Calculated properties

Calculations on C12H18O2S (P-1) with r2SCAN+rVV10 shifted to the HSE06 gap yield a static refractive index n(0) of 1.69, an optical dielectric constant of 2.87, a n(589 nm) of 1.71, a long-wavelength birefringence of 0.124, a birefringence at 589 nm of 0.140 and an Abbe number V_d of 45.